Compound  Space group  Method  Remark  Result
Pm-3m ScPt3(110)/Ia-3 Gd2O3(110)  -  r2SCAN+rVV10  this method failed a lab check: work of separation  separation work 2.44 J/m^2
tetragonal Li2PdH2  #139  r2SCAN  -  vibrational Helmholtz free energy at 50 K 99 meV per atom; vibrational Helmholtz free energy at 100 K 98 meV per atom; vibrational Helmholtz free energy at 200 K 89 meV per atom; vibrational Helmholtz free energy at 298 K 75 meV per atom; vibrational Helmholtz free energy at 600 K -1 meV per atom; vibrational Helmholtz free energy at 1000 K -152 meV per atom